With r²SCAN+rVV10 shifted to the HSE06 gap, we obtain for C12H15CuN3O5 (P-1) a principal index of refraction at λ = 589 nm with vibration direction 47° from c of 1.47, a 589 nm refractive index along an indicatrix axis inclined at 44° to b of 1.64 and a n (λ = 589 nm, E at 21° to a) of 1.67.
Calculations on C12H14Cl2N2 (Pnnm) with r²SCAN+rVV10 shifted to the HSE06 gap yield a refractive index n along [100] at λ = 589 nm of 1.99, an index of refraction along b at a wavelength of 589 nm of 1.76 and a refractive index along the c axis at 589 nm of 2.00.
With r²SCAN+rVV10 shifted to the HSE06 gap, we obtain for CeHg3Se2F6 (C2/m) a refractive index along the c axis at 589 nm of 2.17, a refractive index along a* (λ = 589 nm) of 2.41 and an index of refraction along b at a wavelength of 589 nm of 2.48.
With r²SCAN+rVV10 shifted to the HSE06 gap, we obtain for Ba3NI3 (C2/m) a principal index of refraction at λ = 589 nm with vibration direction 22° from c of 2.06, a n (λ = 589 nm, E at 36° to a) of 2.13 and an index of refraction along b at a wavelength of 589 nm of 2.16.
With r²SCAN+U+rVV10 shifted to the HSE06 gap, we obtain for NaLi2VBr6 (R3) an index of refraction at 589 nm for light polarized perpendicular to the c-axis of 1.99 and a refractive index along the c axis at 589 nm of 2.01.
With r²SCAN+rVV10 shifted to the HSE06 gap, we obtain for C20H26CuN4O8 (P-1) a principal index of refraction at λ = 589 nm with vibration direction 47° from c of 1.52, a 589 nm refractive index along an indicatrix axis inclined at 35° to b of 1.75 and a n (λ = 589 nm, E at 42° to a) of 2.06.
Calculations on V3O5F3 (Cc) with r²SCAN+U shifted to the HSE06 gap yield an index of refraction along b at a wavelength of 589 nm of 2.26, a refractive index (589 nm, nearly ⊥ ab plane) of 2.34 and a n (λ = 589 nm, E at 4° to a) of 2.63.
Calculations on C14H14N8NiO2 (P2_1/c) with r²SCAN+rVV10 shifted to the HSE06 gap yield a principal index of refraction at λ = 589 nm with vibration direction 33° from c of 1.62, a n (λ = 589 nm, E at 29° to a) of 2.01 and an index of refraction along b at a wavelength of 589 nm of 2.13.
With r²SCAN+rVV10 shifted to the HSE06 gap, we obtain for RbMg2Cd2Sb3 (Pmmm) a refractive index n along [100] at λ = 589 nm of 4.35, an index of refraction along b at a wavelength of 589 nm of 3.80 and a refractive index along the c axis at 589 nm of 4.22.
Calculations on K4CuAuSb2 (C2/m) with r²SCAN+rVV10 shifted to the HSE06 gap yield an index of refraction along b at a wavelength of 589 nm of 2.73, a principal index of refraction at λ = 589 nm with vibration direction 45° from c of 3.41 and a n (λ = 589 nm, E at 43° to a) of 3.91.
Calculations on NaVMoO6 (Cm) with r²SCAN shifted to the HSE06 gap yield a principal index of refraction at λ = 589 nm with vibration direction 5° from c of 2.08, an index of refraction along b at a wavelength of 589 nm of 2.09 and a 589 nm index of refraction with vibration direction approximately normal to (100) of 2.32.
Calculations on CsCo2PdCl8 (R-3) with r²SCAN+U+rVV10 shifted to the HSE06 gap yield an index of refraction at 589 nm for light polarized perpendicular to the c-axis of 2.22 and a refractive index along the c axis at 589 nm of 2.14.
Calculations on KCeSiS4 (P2_1/m) with r²SCAN+rVV10 shifted to the HSE06 gap yield a refractive index (589 nm, nearly ⊥ ab plane) of 2.03, an index of refraction along b at a wavelength of 589 nm of 2.08 and a n (λ = 589 nm, E at 4° to a) of 2.10.
Calculations on KLi2AcAs2 (P-3m1) with r²SCAN+rVV10 shifted to the HSE06 gap yield an index of refraction at 589 nm for light polarized perpendicular to the c-axis of 3.87 and a refractive index along the c axis at 589 nm of 4.14.
Calculations on LiBa2Cu3O6 (Fmmm) with r²SCAN shifted to the HSE06 gap yield a refractive index n along [100] at λ = 589 nm of 2.26, an index of refraction along b at a wavelength of 589 nm of 2.53 and a refractive index along the c axis at 589 nm of 2.51.
Calculations on Ba2ErCl7 (P2_1/c) with r²SCAN+rVV10 shifted to the HSE06 gap yield a n (λ = 589 nm, E at 20° to a) of 1.81, an index of refraction along b at a wavelength of 589 nm of 1.83 and a principal index of refraction at λ = 589 nm with vibration direction 21° from c of 1.83.
Calculations on FrLa(CO3)2 (C2/c) with r²SCAN shifted to the HSE06 gap yield a principal index of refraction at λ = 589 nm with vibration direction 20° from c of 1.64, an index of refraction along b at a wavelength of 589 nm of 1.71 and a n (λ = 589 nm, E at 41° to a) of 1.74.
With r²SCAN shifted to the HSE06 gap, we obtain for BaPbO2 (P21/c) a refractive index along the c axis at 589 nm of 2.36, an index of refraction along b at a wavelength of 589 nm of 2.37 and a refractive index n along [100] at λ = 589 nm of 2.39.
Calculations on Rb3MgH5 (I4/mcm) with r²SCAN shifted to the HSE06 gap yield an index of refraction at 589 nm for light polarized perpendicular to the c-axis of 1.66 and a refractive index along the c axis at 589 nm of 1.67.
Calculations on K2CoPt2S4 (C2/m) with r²SCAN shifted to the HSE06 gap yield an index of refraction along b at a wavelength of 589 nm of 2.65, a n (λ = 589 nm, E at 57° to a) of 2.71 and a principal index of refraction at λ = 589 nm with vibration direction 27° from c of 3.10.
With r²SCAN+U shifted to the HSE06 gap, we obtain for Fe5Ti3O12 (P1) a n (λ = 589 nm, E at 37° to a) of 2.08, a 589 nm refractive index along an indicatrix axis inclined at 30° to b of 2.45 and a principal index of refraction at λ = 589 nm with vibration direction 47° from c of 2.54.
With r²SCAN+U shifted to the HSE06 gap, we obtain for Sr2LaV3O9 (C2/m) a n (λ = 589 nm, E at 8° to a) of 1.46, an index of refraction along b at a wavelength of 589 nm of 3.13 and a refractive index (589 nm, nearly ⊥ ab plane) of 4.55.
Calculations on Pd3P2Se6S2 (P-3m1) with r²SCAN+rVV10 shifted to the HSE06 gap yield an index of refraction at 589 nm for light polarized perpendicular to the c-axis of 3.09 and a refractive index along the c axis at 589 nm of 3.22.
With r²SCAN+U shifted to the HSE06 gap, we obtain for AlCrSbO6 (P4_2nm) an index of refraction at 589 nm for light polarized perpendicular to the c-axis of 2.49 and a refractive index along the c axis at 589 nm of 2.59.